First-principles data

We ran r2SCAN on Sn2Ra in P-3m1 and found that its unit cell volume is 114.2 Å³ and its number of formula units Z is 1.
We ran r2SCAN+U on Sr3Ta2MoO9 in P-3m1 and found that its unit cell volume is 198.3 Å³, its number of atoms in the cell is 15 and its volume per atom is 13.22 Å³.
When ZnCo in Pm-3m is calculated with optPBE-vdW, the unit cell volume (2 atoms) is 24.11 Å³.
We ran PBE on In2ScN3 in Cmc2_1 and found that its unit cell volume (24 atoms) is 370.9 Å³ and its volume per atom is 15.45 Å³.
We ran PBE on Hg3Ca3As2P in P-6 and found that its unit cell volume is 219.6 Å³ and its number of formula units Z is 1.
When Pb2GeSn in P3m1 is calculated with PBEsol, the unit cell volume is 130.0 Å³ and the number of formula units Z is 1.
We ran SevenNet-0 (machine-learned potential) on Na2YAuCl6 in Fm-3m and found that its unit cell volume is 1217 Å³, its number of atoms in the cell is 40 and its volume per atom is 30.42 Å³.
We ran PET-OMat-S (machine-learned potential) on AgMgKTe2 in I-4m2 and found that its unit cell volume (Z = 2) is 317.0 Å³.
We ran r2SCAN on VMoPt14 in Imm2 and found that its unit cell volume is 485.4 Å³, its number of formula units Z is 2 and its volume per atom is 15.17 Å³.
When CsRbIrCl4Br2 in I-4m2 is calculated with MACE-MPA-0 (machine-learned potential), the unit cell volume (Z = 2) is 599.8 Å³.
When Mg2SCl2 in P-3m1 is calculated with HSE06+D3(BJ), the unit cell volume (5 atoms) is 97.36 Å³.
When Hf2F in R-3m is calculated with r2SCAN+rVV10, the unit cell volume (hexagonal axes) is 323.3 Å³, the number of atoms in the cell is 18 and the volume per atom is 17.96 Å³.